{"compound": "Ba2Cu4SnGe3", "space_group": "P-4m2, tetragonal", "method": "r²SCAN", "imaginary part of the interband dielectric function at 0.5 eV": 41, "imaginary part of the interband dielectric function at 0.75 eV": 25, "imaginary part of the interband dielectric function at 1 eV": 22, "imaginary part of the interband dielectric function at 1.25 eV": 20, "imaginary part of the interband dielectric function at 1.5 eV": 15, "imaginary part of the interband dielectric function at 2 eV": 8.6}
{"compound": "ReOF4", "space_group": "C2/c, monoclinic", "method": "HSE06", "max. abs. magnetic moment per Re atom (within atomic spheres) [μ_B]": 0.36}
{"compound": "CaMnP4O12", "space_group": "C2/c, monoclinic", "method": "r²SCAN+U", "closest P–O contact distance [Å]": 1.47, "closest Mn–O contact distance [Å]": 2.12, "closest Ca–O contact distance [Å]": 2.24}
{"compound": "double perovskite Sr2AlNbO6", "method": "r²SCAN", "remark": "doubtful: two programs disagree under PBEsol", "lowest optical phonon frequency at Γ (imaginary shown as negative) [cm-1]": 43.12}
{"compound": "LaTaON2", "space_group": "P21/c", "method": "r²SCAN", "E_hull [meV/atom]": 0.0, "cohesion energy [eV per atom]": 7.11, "theoretical density [g/cm³]": 9.16, "heat of formation with spin-orbit effects included [eV per atom]": -2.246}
{"compound": "TlCdPS4", "space_group": "P21/m", "method": "r²SCAN+rVV10", "number of electrons in occupied 6s states per Tl atom": 1.9, "normalized first moment of the occupied Tl 6s projected density of states about the VBM [eV]": -3.93, "number of electrons in occupied 6p states per Tl atom": 0.9, "number of electrons in occupied 4d states per Cd atom": 10, "normalized first moment of the occupied Cd 4d projected density of states about the VBM [eV]": -7.83, "number of electrons in occupied 3p states per P atom": 2.8}
{"compound": "SnGeS3", "space_group": "P21/c, monoclinic", "method": "r²SCAN", "formation enthalpy [eV per atom]": -0.4}
{"compound": "Rb2PbNpBr8", "space_group": "P2/m", "method": "r²SCAN+U", "Np local moment [μ_B]": 2.99}